DFT results

Hf4C2BiSb in P-6m2
functional: r²SCAN
Fermi-level DOS including spin-orbit effects: 0.40 per eV per atom

MgHf2Zr2 in Cmcm
functional: r²SCAN
Fermi-level DOS including spin-orbit effects: 0.68 per eV per atom
spin-orbit-corrected cohesive energy E_coh: 4.95 eV per atom

Ag2Au4Sn in Cmmm
functional: r²SCAN
Fermi-level DOS including spin-orbit effects: 0.37 per eV per atom

Pd15PtCu4 in P4/mmm
functional: r²SCAN
Fermi-level DOS including spin-orbit effects: 1.23 per eV per atom